Simulation summary

## P42/mnm CoGa3(111) on R-3m Ca2PI(0001)
r²SCAN+rVV10 with HSE06 band edges results
remark: this method failed a lab check: a barrier's change between two metals on one substrate
Schottky barrier Φn: 1.64 eV
Schottky barrier Φp: 0.684 eV

## film of Nb₅N₆ (0001) (P6₃/mcm) on InS (010) (Pnnm)
r²SCAN+rVV10 with HSE06 band edges results
remark: this method failed a lab check: a barrier's change between two metals on one substrate
Schottky barrier Φn: 1.25 eV
Schottky barrier Φp: 0.64 eV

## HfC/GaP (110) contact
r²SCAN with HSE06 band edges results
remark: this method failed a lab check: a barrier's change between two contacts on one III–V crystal; this method failed a lab check: a barrier's change between two nitrides or other such compounds on Si or Ge
Schottky barrier Φn: 0.951 eV
Schottky barrier Φp: 1.28 eV